- MgCdSe2 [Pmc2_1, No. 26]: HSEsol calculated max. energy gap near E_F 2.394 eV, calculated ε(lowest unoccupied) − ε(highest occupied) 2.394 eV
- CaLaPd10 [Pmmm, No. 47]: r2SCAN mean Ca Bader volume 13.9 Å³, mean La Bader volume 20.8 Å³, mean Pd Bader volume 18.3 Å³
- TiAuGa [F-43m, No. 216], on the lattice of HfAuGa: MS2 calculated band gap 0.6 eV
- ScFe5Ga7 [Imm2, No. 44]: r2SCAN V_zz(Sc) 1.46 ×10²¹ V/m², EFG asymmetry parameter η at the Sc site 0.43, absolute value of eQV_zz/h at the scandium nucleus 7.77 MHz, position of the highest-frequency peak in the scandium NQR spectrum 1.63 MHz
- Mo3Al8 [C2/m, No. 12]: r2SCAN C11 318 GPa, C12 88.3 GPa, C13 58.4 GPa, C22 271 GPa, C23 111 GPa, C33 280 GPa
- CdBeS2 [I-42d, No. 122], Be vacancy (V_Be): r2SCAN with HSE06 band edges zero-phonon line for electron capture in charge state -1 2.05 eV, reorganization energy for electron capture by the q = -1 defect 0.48 eV, average phonon energy for electron capture in charge state -1 36 meV, S (Huang–Rhys, lower bound) for e⁻ capture at q = -1 13.4, classical electron capture barrier ΔE_b (initial charge -1) 1.26 eV, emission peak energy for radiative electron capture in charge state -1 1.56 eV
- OsB2/α-Ga2O3 (11-20) metal-semiconductor junction: r2SCAN interface energy E_int 2.03 J/m2
- Ag2CdSnS4 [Pc], Sn on Cd's site: r2SCAN+rVV10 with HSE06 band edges (remark: further charges may be stable) E_ZPL (hole capture, initial charge +1) 0.80 eV, Franck–Condon shift for hole capture at charge +1 0.56 eV, average phonon energy for hole capture in charge state +1 28 meV, Huang–Rhys factor (lower bound) for hole capture in the +1 charge state 19.8, classical nonradiative hole-trapping barrier (defect charge +1 before capture) 0.03 eV
- P-62m TaN (11-20) grown on Fm-3m SrTe (100), lattice match 2: r2SCAN+rVV10 shortest distance across the interface 2.70 Å
- Ti9ZnGa2 [P4/mmm, No. 123]: r2SCAN worst-axis ρ_0λ 17.9 ×10⁻¹⁶ Ω m²
- α-Al2O3 [R-3c], N on O's site next to a vacancy of O: HSE06 (remark: at or just beyond a band edge in HSE06) transition level (-/3-) above E_v 8.23 eV, transition level (-/3-) below E_c -0.12 eV
- Im-3m Nb (110)/Fddd Sc2S3 (001) interface: r2SCAN+rVV10 with HSE06 band edges (remark: this method failed a lab check: a barrier's change between two metals on one substrate) Schottky barrier Φ_n 0.21 eV, Schottky barrier Φ_p 1.72 eV
- KSr3Cu3Si5 [P3m1, No. 156]: r2SCAN+rVV10 mass per unit volume 3.80 g/cm3, energy relative to the most stable decomposition products 209 meV/atom, crystal binding energy relative to isolated atoms 3.84 eV atom⁻¹, total density of states (TDOS) at E_F 0.57 per eV per atom
- Pm-3m VRh3 (110) grown on F-43m AlSb (110): r2SCAN+rVV10 (remark: this method failed a lab check: work of separation) work of separation W_sep 3.51 J/m2
- CaSnF6 [P312, No. 149]: r2SCAN static dielectric constant κ 5
- Pm-3m Ni3Si (100)/P4_2/nmc ZrO2 (001) interface: r2SCAN+rVV10 with HSE06 band edges (remark: this method failed a lab check: a barrier's change between two metals on one substrate) Schottky barrier Φ_n 1.37 eV, Schottky barrier Φ_p 4.33 eV
- Sr2PtAg2 [Cmcm, No. 63]: r2SCAN N(E_F) including spin-orbit coupling 0.39 per eV per atom
- Ba2CaSi4B2O14 [I-42m]: r2SCAN (remark: signs depend on the cell's orientation) electronic contribution to the electro-optic coefficient r41 0.37 pm/V, electronic contribution to the electro-optic coefficient r63 0.37 pm/V
- Pm-3m FeRh (100) grown on C2/m Ga2O3 (100): r2SCAN+rVV10 (remark: this method failed a lab check: work of separation) work of separation W_sep 1.77 J/m2
- F-43m NiMnSb (110) grown on F-43m GaSb (110): r2SCAN+rVV10 (remark: this method failed a lab check: work of separation) work of separation W_sep 1.82 J/m2
- ErAgTe2 [P-42_1m, No. 113], (100) face: r2SCAN+rVV10 γ_surf 0.6 J/m2
- RhAuSb4 [P2_1/c, No. 14]: r2SCAN V_zz(Rh) -3.89 ×10²¹ V/m², EFG asymmetry parameter η at the Rh site 0.69
- c-Si, Si interstitial complexed with Sb on a lattice site (Si_i–Sb_Si): HSE06 (remark: the host may rearrange around Sb_Si–Si_i(-1)) acceptor level (0/-) above E_v 0.82 eV, acceptor level (0/-) below E_c 0.32 eV
- WRuNi2 [I-4m2]: PBEsol lowest zone-center optical phonon frequency (negative if imaginary) 150.6 cm^-1
- Heusler Zr2TiAl: r2SCAN dip position in the reflection spectrum 630 nm, R at the reflectance dip 49 %
- epsilon-InSe, hole carriers: r2SCAN + spin-orbit coupling (remark: The undoped crystal's own electrons and holes change the coefficient by 10 μV/K or more up to 10¹⁸ per cm³ at 900 K, and the second set's often at heavier doping and lower temperature too. Those values hang on the gap, and on giving electrons and holes the same relaxation time. r2SCAN usually makes a gap too narrow. HSE06 gives these bands a gap of 1.13 eV) largest ratio of power factor to scattering time at 300 K 5.5 ×10¹⁰ W/(m K² s)
- RbAuTe [Pmma, No. 51]: r2SCAN+rVV10 tellurium 5p occupation number per atom 4.8, normalized first moment of the occupied Te 5p projected density of states about the VBM -2.12 eV
- BaNbF7 [Pa-3, No. 205]: r2SCAN shifted to the HSE06 gap static index of refraction (electronic only) 1.62, electronic part of the relative permittivity (ε_el) 2.64, refractive index at 589 nm 1.64, Abbe number (ν_d) 65, direct absorption edge (α = 1 μm⁻¹) 7.15 eV, calculated absorption onset relative to the band gap 0.00 eV
- KLiSeO4 [F-43m, No. 216]: DSH calculated band gap 9.1 eV
- NiNF [P-3m1]: r2SCAN+rVV10 shifted to the HSE06 gap static index of refraction (electronic only) 2.58, electronic part of the relative permittivity (ε_el) 6.66, refractive index at 589 nm 3.02, optical birefringence (λ → ∞) 0.129, 589 nm birefringence 0.035, direct absorption edge (α = 1 μm⁻¹) 2.29 eV
- CoNpF6 [C2/m, No. 12]: r2SCAN+U calculated smallest valence-to-conduction band separation at the same k-point 2.05 eV
- La3CuGe3 [Imm2, No. 44]: r2SCAN atomic volume 25 Å3/atom